lanthanum silver zinc fluoride (LaAgZnF6) [P42nm] by DFT (r2SCAN) -> electrons per atom (filled shells, Ag 4d) 9.9, band centre from the valence band top (filled shells, Ag 4d) -0.80 eV, electrons per atom (filled shells, La 5d) 0.9, band centre from the valence band top (filled shells, La 5d) -4.33 eV, electrons per atom (filled shells, La 4f) 0.2, band centre from the valence band top (filled shells, La 4f) -3.51 eV
amorphous Al0.5Hf0.5O1.27N0.32/GaN stack by r2SCAN with hybrid band edges (remark: a learned potential made the glass) -> hole barrier 0.541 eV
TiTa4W3 [Pmmm], (001) surface, ending in W over Ta by DFT (r2SCAN) -> work function 4.84 eV
chromium oxide (Cr5O12) [R-3], temperature: 300 by r2SCAN+U (remark: without scattering by spins) -> lattice thermal conductivity in its best direction at 300 K by the Boltzmann equation in r2SCAN+U 1.22 W/(m K), mean lattice thermal conductivity with one isotope of each element at 300 K by the Boltzmann equation in r2SCAN+U 1.21 W/(m K), lattice thermal conductivity along a at 300 K by the Boltzmann equation in r2SCAN+U 1.20 W/(m K), lattice thermal conductivity along b at 300 K by the Boltzmann equation in r2SCAN+U 1.20 W/(m K), lattice thermal conductivity along c at 300 K by the Boltzmann equation in r2SCAN+U 1.22 W/(m K)
thallium lithium mercury telluride (TlLiHgTe2) [I-4m2] by DFT (r2SCAN) (remark: doubtful) -> electron effective mass 0.49 electron masses
Zr-Fe-Zn compound Zr3FeZn2 [Cmmm] by DFT (r2SCAN) -> mean field temperature 650 K, Curie Weiss temperature 650 K
Ca-Cu-Ga compound CaCu4Ga2 [I4/mmm] by DFT (r2SCAN) -> calculated band gap 0.00 eV
titanium chromium manganese oxide (TiCr2MnO8) [Cm] by DFT (r2SCAN) -> lattice constant a 11.90 Å, lattice constant b 3.746 Å, lattice constant c 6.234 Å, density 4.185 g/cm³, mean distance to the nearest neighbour 1.816 Å, β of the conventional cell 107.0 °
Ti5SiSb3 [P63/mcm] by DFT (r2SCAN) -> electrons per atom (filled shells, Sb 5p) 3.6, band centre from the Fermi level (filled shells, Sb 5p) -4.20 eV
holmium oxysulfide [P-3m1] by r2SCAN+rVV10 -> formation energy -3.63 eV per atom
bismuth nickel oxide (Bi2NiO5) [P21/c] by r2SCAN+U+rVV10 -> largest atomic moment 1.67 μB, magnetisation 0.00 T, lead of parallel spins over the best other order -13 meV per magnetic atom
magnesium beryllium sulfide (MgBe2S3) [Cc], conduction-band electrons by HSE06 + SOC -> highest power factor over relaxation time (300 K) 5.8 ×10¹⁰ W/(m K² s), highest power factor over relaxation time (600 K) 20 ×10¹⁰ W/(m K² s), highest power factor over relaxation time (900 K) 37 ×10¹⁰ W/(m K² s)
Ta4AlC3 MAX phase, calculated at 600 K by DFT (r2SCAN) -> frequency below which heat is carried (50%) 120 cm-1, frequency below which heat is carried (90%) 167 cm-1
Ba-Ag-In compound BaAg2In10 [Fmmm] by DFT (r2SCAN) (remark: metallic, and in good metals electrons carry most of the heat) -> bulk over shear modulus 3.45, longitudinal sound speed 2.86 km/s, transverse sound speed 1.31 km/s, mean sound speed 1.47 km/s, Debye temperature 148 K, minimum lattice thermal conductivity 0.35 W/(m K)
amorphous Ni54Ti27Mo19 by DFT (r2SCAN) (remark: a learned potential made the glass; this method failed its lab check) -> total thermal conductivity at 300 K 5.47 W/(m K), electronic thermal conductivity at 300 K 4.65 W/(m K), vibrational thermal conductivity at 300 K 0.82 W/(m K)
potassium thallium uranium telluride (K3TlU2Te6) [C2/m] by r2SCAN+rVV10 -> electron effective mass 46.00 electron masses